DFT results

compound & space group & functional & result \\
\hline
La₅Co₂Al₂ & Pbam & r²SCAN & modulus of rigidity 27.8 GPa; Young modulus 70.2 GPa; Poisson's ratio 0.26; density 6.26 g/cm3; bulk modulus (K) 47.5 GPa; universal anisotropic index 0.51 \\
CaTaSi₄C₂N₅ & Cmc2₁ & r²SCAN & modulus of rigidity 139 GPa; Young modulus 343 GPa \\
La₂MgP₂ & P4/mbm & r²SCAN & modulus of rigidity 44.5 GPa; Young modulus 110 GPa; Poisson's ratio 0.24; density 4.95 g/cm3; bulk modulus (K) 68.9 GPa; universal anisotropic index 0.15 \\
AgTaTeO₆ & P3̄1c & r²SCAN & modulus of rigidity 24.1 GPa; Young modulus 65.7 GPa; Poisson's ratio 0.37; density 6.88 g/cm3; bulk modulus (K) 57.8 GPa; universal anisotropic index 4.8 \\
CuTiTeO₆ & C2/c & r²SCAN & modulus of rigidity 47.8 GPa; Young modulus 122 GPa; Poisson's ratio 0.27; density 5.46 g/cm3; bulk modulus (K) 76.0 GPa; universal anisotropic index 1.7 \\
Mg₂BN₂Br & R3̄m & r²SCAN & modulus of rigidity 36 GPa; Young modulus 93 GPa \\
NiBe₃O & P4̄m2 & r²SCAN & modulus of rigidity 97.7 GPa; Young modulus 244 GPa \\
Ca₃Ni₆Zn₂ & Im3̄m & r²SCAN & modulus of rigidity 45.7 GPa; Young modulus 117 GPa; Poisson's ratio 0.28; density 5.79 g/cm3; bulk modulus (K) 87.3 GPa; universal anisotropic index 0.27 \\
Hf₂CCl₂ & P3̄m1 & r²SCAN & modulus of rigidity 24 GPa; Young modulus 61 GPa \\
FeV₂O₆ & C2/c & r2SCAN+U & modulus of rigidity 17.7 GPa; Young modulus 48.6 GPa; Poisson's ratio 0.37; density 3.43 g/cm3; bulk modulus (K) 61.6 GPa; universal anisotropic index 5.4 \\
PdRuO₂ & P2₁/m & r²SCAN & modulus of rigidity 54 GPa; Young modulus 148 GPa \\
HfNb₃O₆ & R3̄ & r²SCAN & modulus of rigidity 69.5 GPa; Young modulus 181 GPa; Poisson's ratio 0.30; density 6.58 g/cm3; bulk modulus (K) 152 GPa; universal anisotropic index 0.81 \\
GdNi₂O₄ & C2/c & r2SCAN+U & modulus of rigidity 69.0 GPa; Young modulus 182 GPa; Poisson's ratio 0.32; density 7.22 g/cm3; bulk modulus (K) 157 GPa; universal anisotropic index 0.92 \\
NbCoB & Pnma & r²SCAN & modulus of rigidity 160 GPa; Young modulus 401 GPa \\
Bi₄SiTe₇ & P3̄m1 & r2SCAN+rVV10 & modulus of rigidity 21 GPa; Young modulus 51 GPa \\
TaFeCo₂ & P4/mmm & r²SCAN & modulus of rigidity 91.8 GPa; Young modulus 244 GPa; Poisson's ratio 0.33; density 12.1 g/cm3; bulk modulus (K) 235 GPa; universal anisotropic index 1.0 \\